Calculated properties

formula, space group, system, functional, remark, result
B₃As₂Sb, I4̄m2, under biaxial strain of -2% in the (001) plane, OFR2, -, total energy per atom referenced to zero strain 10.68 meV per atom; mean in-plane stress σ_∥ (positive = tensile) -5.731 GPa
Hf₃Ti₂C₂N₃, Imm2, "(010)-oriented surface, thickness t = 6.7 Å", DFT (PBEsol), -, average DOS within approximately ±0.2 eV of the Fermi level 0.291 states/eV per atom
Zr2Fe2Ga, C2/m, -, SevenNet-l3i5 (machine-learned potential), -, atomic volume 16.1 Å³ per atom
SrLa₂Ga₄, Immm, -, r2SCAN meta-GGA, -, σ_abs/V for a small spherical nanoparticle in water at λ = 400–700 nm 19 μm²/μm³; σ_abs/V for a small spherical nanoparticle in water at λ = 700–1350 nm 5.5 μm²/μm³
rutile GeO₂, P4₂/mnm, O vacancy, DD-RSH-CAM, further charges may be stable, (2+/0) charge transition level above the VBM 3.71 eV; (2+/0) charge transition level below the CBM 1.43 eV
scheelite-type LuVO₄, -, -, DFT (PBEsol), doubtful: two programs disagree under PBEsol, optical extinction coefficient at a wavelength of 193 nm 1.064
HoTaO4, C2/c, Ho on Ta's site, r²SCAN with HSE06 band edges, further charges may be stable, number of unpaired non-4f electrons (q = 0) 0.00; number of unpaired non-4f electrons (q = -1) 1; number of unpaired non-4f electrons (q = -2) 0.00
AgH₃C₅O₃S, P1̄, -, r²SCAN shifted to the HSE06 gap, -, RI at 589 nm (vibration direction 29° from a) 1.73; refractive index at 589 nm in a direction 41° from the b axis 2.01; refractive index at 589 nm in a direction 58° from the b axis 2.14
Fe₁₁Co₅, P4/mmm, -, r2SCAN meta-GGA, -, number of electrons in occupied 3d states per Fe atom 6.7; centre of gravity of the occupied Fe 3d states with respect to the Fermi energy -2.72 eV; number of electrons in occupied 3d states per Co atom 7.8; centre of gravity of the occupied Co 3d states with respect to the Fermi energy -2.65 eV
CrCoNi, Imm2, -, r2SCAN meta-GGA, -, zz component of the Cr electric-field-gradient tensor in its principal axis system 0.74 ×10²¹ V/m²; EFG asymmetry (Cr) 0.20; magnitude of the Cr quadrupole coupling constant 2.68 MHz; highest ν_NQR(Cr) 1.35 MHz; zz component of the Co electric-field-gradient tensor in its principal axis system -4.71 ×10²¹ V/m²; EFG asymmetry (Co) 0.74
PdSbSe, Pmn2₁, -, rev-vdW-DF2, doubtful: it includes the strain energy of another functional's geometry, formation energy -0.39 eV per atom
I4₁md NbAs(001) with a P2₁/c Pd₇Se₂(001) overlayer, -, -, r²SCAN+rVV10, -, minimum interfacial distance 2.49 Å